First-principles data

monoclinic AgBr₄Cr (space group P2/m); HSE06; calculated VBM–CBM gap: 1.68 eV